MgNiP in #189 by DFT (r2SCAN) => Fermi-level DOS projected onto Ni 3d orbitals (per eV per Ni atom) 0.83, Fermi-level DOS projected onto P 3p orbitals (per eV per P atom) 0.42